Task: estimate the HSE06 hybrid DFT result for A15 IrNb₃ (-0.5% biaxial strain in the (001) plane) (remark: without LO-TO splitting).
Answer: highest Γ-point phonon frequency 336 1/cm

Task: estimate the HSE06+D3(BJ) result for C₂As₂O₆S₂ in No. 15 (at 6 GPa) (remark: without LO-TO splitting).
Answer: highest Γ-point phonon frequency 1672 1/cm

Q: What does CHGNet 0.3.0 (machine-learned potential) give for TaFeF₆ in No. 225 (+1% uniaxial strain along [001]) (remark: without LO-TO splitting)?
A: The highest Γ-point phonon frequency is 549 1/cm.

Q: What does r2SCAN+D3(BJ) give for CdSr₂Cl₆ in No. 162 (at 1.5 GPa) (remark: without LO-TO splitting)?
A: The highest Γ-point phonon frequency is 216 1/cm.

Q: What does PET-OMat-S (machine-learned potential) give for Nb₄Ta₃ in No. 139 (-0.75% biaxial strain in the (110) plane) (remark: without LO-TO splitting)?
A: The highest Γ-point phonon frequency is 195 1/cm.

Task: estimate the r2SCAN meta-GGA result for ZnCd₅S₂Te₄ in No. 156 (remark: without LO-TO splitting).
Answer: highest Γ-point phonon frequency 305 1/cm

Task: estimate the DFT (PBEsol) result for CdCu₂GeSeTe₃ in No. 8 (-0.75% biaxial strain in the (001) plane) (remark: without LO-TO splitting).
Answer: highest Γ-point phonon frequency 235 1/cm

Q: What does HSE06 hybrid DFT give for CuNiTiSi₂ in No. 119 (remark: without LO-TO splitting)?
A: The highest Γ-point phonon frequency is 572 1/cm.

Q: What does r2SCAN+rVV10 give for Bi₃Mg₃La in No. 148 (remark: without LO-TO splitting)?
A: The highest Γ-point phonon frequency is 245 1/cm.

Task: estimate the r2SCAN meta-GGA result for Al₂PtSc₆ in No. 189 (remark: without LO-TO splitting).
Answer: highest Γ-point phonon frequency 267 1/cm

Task: estimate the r2SCAN meta-GGA result for CrNb₃ in No. 71 (remark: without LO-TO splitting).
Answer: highest Γ-point phonon frequency 251 1/cm

Task: estimate the PET-MAD-S 1.6 (machine-learned potential) result for ordered SnS₀.₂Te₀.₈ in No. 12 (remark: without LO-TO splitting).
Answer: highest Γ-point phonon frequency 131 1/cm